Calculated properties

We ran r2SCAN on InAu5 in Cmmm and found that its shear modulus is 17.4 GPa, its E is 50.0 GPa, its Poisson coefficient is 0.44, its crystallographic density D_x is 16.8 g/cm³, its bulk modulus under hydrostatic loading is 137 GPa and its A_U is 0.87.

When Hf2Si3 in Pmmn is calculated with r2SCAN, the atomic volume is 16.5 Å³ per atom.

When YCr6Ge6 in Amm2 is calculated with r2SCAN, the maximum spin moment within an atomic sphere is 2.83 Bohr magnetons.

When In3Ga5Se5S3 in P3m1 is calculated with HSE06+D3(BJ), the lowest optical phonon frequency at Γ (imaginary shown as negative) is 15.62 cm^-1.